Calculated properties

Formula	Symmetry	Method	Result
NbSeS	P6̄m2	r²SCAN+rVV10	N_4d(E_F) of Nb in states/(eV·Nb atom) 1.05; N_4p(E_F) of Se in states/(eV·Se atom) 0.084; N_3p(E_F) of S in states/(eV·S atom) 0.18
Ni3Pt2Au	P4/mmm	r²SCAN	N_3d(E_F) of Ni in states/(eV·Ni atom) 1.46; N_5d(E_F) of Pt in states/(eV·Pt atom) 0.60; N_5d(E_F) of Au in states/(eV·Au atom) 0.16
CaRhZnSi2	I-4m2	r²SCAN	N_3d(E_F) of Ca in states/(eV·Ca atom) 0.40; N_4d(E_F) of Rh in states/(eV·Rh atom) 0.83; N_3d(E_F) of Zn in states/(eV·Zn atom) 0.026; N_3p(E_F) of Si in states/(eV·Si atom) 0.44
Mg₂Pd₃Sn	Cmmm	r²SCAN	N_4d(E_F) of Pd in states/(eV·Pd atom) 0.21; N_5s(E_F) of Sn in states/(eV·Sn atom) 0.10; N_5p(E_F) of Sn in states/(eV·Sn atom) 0.49
Mg₃Zr₁₃	Amm2	r²SCAN	N_4d(E_F) of Zr in states/(eV·Zr atom) 0.89
Ca₂Ni₂Rh	Immm	r²SCAN	N_3d(E_F) of Ca in states/(eV·Ca atom) 0.13; N_3d(E_F) of Ni in states/(eV·Ni atom) 0.45; N_4d(E_F) of Rh in states/(eV·Rh atom) 0.53
Na₄Zn₂GeSi	Amm2	r²SCAN	N_3d(E_F) of Zn in states/(eV·Zn atom) 0.001; N_4s(E_F) of Ge in states/(eV·Ge atom) 0.003; N_4p(E_F) of Ge in states/(eV·Ge atom) 0.10; N_3p(E_F) of Si in states/(eV·Si atom) 0.10
Ti₃MnC₂As₂	P3m1	r²SCAN	N_3d(E_F) of Ti in states/(eV·Ti atom) 0.70; N_3d(E_F) of Mn in states/(eV·Mn atom) 0.72; N_2p(E_F) of C in states/(eV·C atom) 0.13; N_4s(E_F) of As in states/(eV·As atom) 0.013; N_4p(E_F) of As in states/(eV·As atom) 0.28
BaCa₂Ga₂Al₃	P6₃/mmc	r²SCAN	N_5d(E_F) of Ba in states/(eV·Ba atom) 0.17; N_3d(E_F) of Ca in states/(eV·Ca atom) 0.36; N_4s(E_F) of Ga in states/(eV·Ga atom) 0.016; N_4p(E_F) of Ga in states/(eV·Ga atom) 0.33; N_3p(E_F) of Al in states/(eV·Al atom) 0.22
Au2In3Sn	R3m	r²SCAN	N_5d(E_F) of Au in states/(eV·Au atom) 0.077; N_5s(E_F) of In in states/(eV·In atom) 0.10; N_5p(E_F) of In in states/(eV·In atom) 0.31; N_5s(E_F) of Sn in states/(eV·Sn atom) 0.085; N_5p(E_F) of Sn in states/(eV·Sn atom) 0.40
Fe6IrGe	R-3m	r²SCAN	N_3d(E_F) of Fe in states/(eV·Fe atom) 0.65; N_5d(E_F) of Ir in states/(eV·Ir atom) 0.26; N_4s(E_F) of Ge in states/(eV·Ge atom) 0.064; N_4p(E_F) of Ge in states/(eV·Ge atom) 0.26
Cu3MgCr4O12	Im-3	r²SCAN+U	N_3d(E_F) of Cu in states/(eV·Cu atom) 0.088; N_3d(E_F) of Cr in states/(eV·Cr atom) 1.25; N_2p(E_F) of O in states/(eV·O atom) 0.38